Simulation summary

Within r²SCAN, Mg6GaSi (Amm2) is found to have a bare conduction-electron plasma energy Ep of 5.50 eV, a smallest eigenvalue of the unscreened plasma frequency tensor of 4.90 eV, a lowest volume plasmon energy Ep of 12.67 eV, a plasmonic FOM (−Re ε/Im ε) at 633 nm of 0.45, an αs (opaque sample) of 27 % and a luminous transmittance T_lum for a 10 nm thin film of 13 %.
Within r²SCAN, Zr4InPN2 (P-6m2, no. 187) is found to have a bare conduction-electron plasma energy Ep of 3.01 eV, a smallest eigenvalue of the unscreened plasma frequency tensor of 2.80 eV, a lowest volume plasmon energy Ep of 15.93 eV, an αs (opaque sample) of 44 %, a luminous transmittance T_lum for a 10 nm thin film of 23 % and a width of the hyperbolic frequency range of 0.00 eV.
LaZrPd2 (P4/mmm, no. 123) was studied in r²SCAN, where its bare conduction-electron plasma energy Ep equals 4.93 eV, its smallest eigenvalue of the unscreened plasma frequency tensor equals 3.86 eV, its lowest volume plasmon energy Ep equals 11.16 eV, its plasmonic FOM (−Re ε/Im ε) at 633 nm equals 0.06, its αs (opaque sample) equals 42 % and its luminous transmittance T_lum for a 10 nm thin film equals 32 %.
Within r²SCAN, SrYAu (P4/nmm, no. 129) is found to have a bare conduction-electron plasma energy Ep of 2.77 eV, a smallest eigenvalue of the unscreened plasma frequency tensor of 1.90 eV, a lowest volume plasmon energy Ep of 6.12 eV, a plasmonic FOM (−Re ε/Im ε) at 633 nm of 0.28, an αs (opaque sample) of 50 % and a luminous transmittance T_lum for a 10 nm thin film of 43 %.